With r2SCAN+rVV10, we obtain for Zr2At3Cl3 [Amm2] an energy above hull (E_hull) of 29 meV per atom, a theoretical density of 5.41 g/cm3 and a SOC-corrected formation energy of -1.380 eV atom⁻¹. Calculations on KNa5(PO4)2 [P21] with r2SCAN yield a theoretical density of 2.54 g/cm3, an energy relative to competing phases of 12 meV per atom and an energy of cohesion of 4.60 eV atom⁻¹. With r2SCAN, we obtain for MnPd3Cu4 [Immm] a formation energy from the elements of -0.22 eV atom⁻¹. With r2SCAN, we obtain for Ba2TbNbO6 [I4/m] a nearest-neighbour Nb–O distance of 2.00 angstrom, a nearest-neighbour Tb–O distance of 2.26 angstrom and a nearest-neighbour Ba–O distance of 2.82 angstrom.